Calculated properties

Zn2TeS (space group P-4m2) by DFT-r2SCAN (remark: doubtful: it includes the strain energy of another functional's geometry) → enthalpy of mixing ΔH_mix from the F-43m end members ZnTe and ZnS 67.98 meV atom⁻¹